Computed values

r²SCAN predicts that Pr₂CoAlO₆ [R3̄] (remark: 4f levels left out) has a computed gap's slope with the logarithm of the volume of -2.36 eV, a gap's slope with pressure of 11.4 meV per GPa and a computed least direct gap's slope with the logarithm of the volume of -2.36 eV.